First-principles data

HSE06 hybrid DFT gives fluorine replacing selenium in Ag2CdSiSe3S (Cm) (crystallographic site 2a located at 0.67, 0, 0.24) an E(+/0) - E_VBM of 1.49 eV and a donor ionization energy (+/0) of 0.02 eV. HSE06 hybrid DFT predicts that O on Br's site in Ba2(BO3)Br (P-3m1) has an acceptor ionization energy (0/-) of 1.52 eV and an E_CBM - E(0/-) of 3.37 eV. r2SCAN with HSE06 band edges predicts that Se on Sb's site in IrSb2 (P21/c) (site 4e at 0.16 0.64 0.32) (remark: further charges may be stable) has an E(+/-) - E_VBM of 0.59 eV and an E_CBM - E(+/-) of 0.17 eV. HSE06 hybrid DFT predicts that interstitial H in InAl4Sb5 (Imm2) has an E(+/-) - E_VBM of 0.58 eV and an E_CBM - E(+/-) of 1.03 eV. r2SCAN+rVV10 with HSE06 band edges predicts that Se vacancy in Mg2CdSe3 (Cc) (site 4a at 0.37 0.09 0.12) has an E(2+/0) - E_VBM of 1.40 eV and an E_CBM - E(2+/0) of 1.49 eV. HSE06 hybrid DFT gives the complex formed by a germanium vacancy and silicon replacing germanium in alpha-quartz GeO2 (P3121) (remark: the host may rearrange around Si_Ge–v_Ge(-2); Si_Ge–v_Ge(-4) may not be converged; Si_Ge–v_Ge can rearrange into a lower defect) an E(2-/4-) - E_VBM of 4.70 eV and an E_CBM - E(2-/4-) of 0.77 eV. r2SCAN with HSE06 band edges gives interstitial yttrium in gamma-Y2Si2O7 (P21/c) (remark: further charges may be stable) an E(3+/2+) - E_VBM of 4.03 eV, an E_CBM - E(3+/2+) of 2.70 eV, an E(2+/+) - E_VBM of 5.05 eV and an E_CBM - E(2+/+) of 1.67 eV. r2SCAN with HSE06 band edges predicts that silicon replacing vanadium in alpha-Zn2V2O7 (C2/c) has an acceptor ionization energy (0/-) of 1.19 eV and an E_CBM - E(0/-) of 2.85 eV. r2SCAN+rVV10 with HSE06 band edges predicts that nitrogen replacing sulfur in CdS (P63mc) (Wyckoff position 2b at (1/3, 2/3, 0.96)) has an E(3+/2+) - E_VBM of 0.07 eV, an E_CBM - E(3+/2+) of 2.10 eV, an acceptor ionization energy (0/-) of 0.70 eV and an E_CBM - E(0/-) of 1.47 eV. HSE06 hybrid DFT predicts that niobium replacing titanium in dolomite-type BaTi(BO3)2 (remark: further charges may be stable; The perfect crystal gains by a distortion that a defect or a carrier set off in another calculation, so it is probably unstable at 0 K, and these numbers are for the undistorted form) has an E(+/0) - E_VBM of 3.47 eV and a donor ionization energy (+/0) of 0.77 eV. DD-RSH-CAM gives N vacancy in chalcopyrite ZnSnN2 (I-42d) an E(+/0) - E_VBM of 1.25 eV and a donor ionization energy (+/0) of 0.00 eV. HSE06 hybrid DFT predicts that interstitial bismuth in YBi(PO4)2 (I-4m2) (remark: further charges may be stable) has an acceptor ionization energy (0/-) of 4.00 eV, an E_CBM - E(0/-) of 2.25 eV, an E(-/2-) - E_VBM of 5.08 eV, an E_CBM - E(-/2-) of 1.17 eV, an E(2-/3-) - E_VBM of 5.08 eV and an E_CBM - E(2-/3-) of 1.16 eV. HSE06 hybrid DFT gives the complex formed by fluorine at an interstitial site and zinc replacing indium in bixbyite In2O3 (remark: Zn_In–F_i can rearrange into a lower defect) an E(-/2-) - E_VBM of 1.69 eV and an E_CBM - E(-/2-) of 0.91 eV. r2SCAN with HSE06 band edges predicts that As vacancy in Cu3AsS4 (I-42m) (remark: further charges may be stable) has an E(+/-) - E_VBM of 0.55 eV and an E_CBM - E(+/-) of 0.18 eV. r2SCAN with HSE06 band edges gives nitrogen replacing oxygen in monoclinic InTaO4 (Wyckoff site 4g, x = 0.29, y = 0.4, z = 0.06) an acceptor ionization energy (0/-) of 2.25 eV and an E_CBM - E(0/-) of 3.05 eV. HSE06 hybrid DFT gives chromium replacing zinc in CdZn3S4 (P-43m) an E(+/0) - E_VBM of 0.84 eV, a donor ionization energy (+/0) of 2.10 eV, an acceptor ionization energy (0/-) of 2.72 eV and an E_CBM - E(0/-) of 0.22 eV. r2SCAN+rVV10 with HSE06 band edges predicts that interstitial oxygen in ilmenite-type TiSnO3 (R-3) (remark: further charges may be stable) has an E(0/2-) - E_VBM of 0.87 eV and an E_CBM - E(0/2-) of 1.02 eV. r2SCAN with HSE06 band edges gives nitrogen replacing oxygen in AgZnPO4 (P21/c) (4e Wyckoff site, (x, y, z) = (0.48, 0.54, 0.72)) an acceptor ionization energy (0/-) of 2.03 eV and an E_CBM - E(0/-) of 1.56 eV. r2SCAN+rVV10 with HSE06 band edges predicts that an oxygen vacancy in RuC4O4 (Ibam) (crystallographic position 8j, x/a = 0.09, y/b = 0.4, z/c = 0) has an acceptor ionization energy (0/-) of 1.08 eV, an E_CBM - E(0/-) of 2.03 eV, an E(-/2-) - E_VBM of 1.69 eV and an E_CBM - E(-/2-) of 1.42 eV. PBE0 gives Ga on Hf's site next to La on Zr's site in HfZrO4 (Pc) (an ordered alloy) (remark: some electrons of Ga_Hf–La_Zr(-4) may be the host's own; the host may rearrange around Ga_Hf–La_Zr(-4)) an E(2-/4-) - E_VBM of 5.84 eV. HSE06 hybrid DFT gives interstitial fluorine in K2GeF6 (P-3m1) an E(+/0) - E_VBM of 1.14 eV, a donor ionization energy (+/0) of 7.61 eV, an acceptor ionization energy (0/-) of 4.13 eV and an E_CBM - E(0/-) of 4.61 eV. HSE06 hybrid DFT gives cobalt replacing scandium in YScO3 (P63cm) an E(+/0) - E_VBM of 0.68 eV, a donor ionization energy (+/0) of 4.19 eV, an acceptor ionization energy (0/-) of 1.81 eV and an E_CBM - E(0/-) of 3.07 eV. HSE06 hybrid DFT gives iron replacing magnesium in MgZnSe2 (R3m) an E(+/0) - E_VBM of 0.63 eV and a donor ionization energy (+/0) of 2.13 eV. r2SCAN with HSE06 band edges gives interstitial aluminum in GaAl3P4 (P-43m) (remark: further charges may be stable) an E(+/0) - E_VBM of 2.15 eV and a donor ionization energy (+/0) of 0.16 eV. PBE0 predicts that the complex formed by carbon replacing silicon and aluminum replacing silicon in alpha-quartz SiO2 (P3221) has an E(+/0) - E_VBM of 0.84 eV and an acceptor ionization energy (0/-) of 2.43 eV. r2SCAN with HSE06 band edges predicts that interstitial calcium in CaP2O6 (Cc) (remark: further charges may be stable) has an E(2+/0) - E_VBM of 4.53 eV and an E_CBM - E(2+/0) of 3.16 eV. r2SCAN with HSE06 band edges gives nitrogen replacing oxygen in Sn2O(SO4) (P-421c) (8e Wyckoff site, (x, y, z) = (0.17, 0.19, 0.65)) (remark: further charges may be stable) an E(+/-) - E_VBM of 1.13 eV and an E_CBM - E(+/-) of 3.46 eV. r2SCAN with HSE06 band edges gives interstitial Ag in ZnInGaO4 (R3m) an E(3+/2+) - E_VBM of 0.41 eV, an E_CBM - E(3+/2+) of 2.60 eV, an E(2+/+) - E_VBM of 0.90 eV, an E_CBM - E(2+/+) of 2.11 eV and a donor ionization energy (+/0) of 0.03 eV. PBE0 gives the complex formed by tantalum replacing hafnium and magnesium replacing hafnium in HfO2 (Pca21) (remark: some electrons of Mg_Hf–Ta_Hf(-6) may be the host's own; Mg_Hf–Ta_Hf(-6) may not be converged; some electrons of Mg_Hf–Ta_Hf(-7) may be the host's own; Mg_Hf–Ta_Hf(-7) may not be converged) an E(6-/7-) - E_VBM of 6.44 eV. HSE06 hybrid DFT predicts that Ta on Li's site in Li8Ta2O9 (P-1) (site 2i at 0.29 0.63 0.05) (remark: further charges may be stable) has an E(4+/2+) - E_VBM of 3.62 eV, an E_CBM - E(4+/2+) of 1.94 eV, an E(2+/0) - E_VBM of 4.61 eV, an E_CBM - E(2+/0) of 0.95 eV, an acceptor ionization energy (0/-) of 5.39 eV and an E_CBM - E(0/-) of 0.18 eV. DD-RSH-CAM predicts that F on O's site in beta-Li3PO4 (Pmn21) (site 2a at 0 0.82 0.83) has an E(+/-) - E_VBM of 7.25 eV and an E_CBM - E(+/-) of 3.68 eV. r2SCAN+rVV10 with HSE06 band edges predicts that interstitial O in C3H3InO6 (P63) has an E(+/0) - E_VBM of 0.96 eV, a donor ionization energy (+/0) of 5.85 eV, an acceptor ionization energy (0/-) of 2.99 eV, an E_CBM - E(0/-) of 3.82 eV, an E(-/2-) - E_VBM of 4.14 eV and an E_CBM - E(-/2-) of 2.66 eV.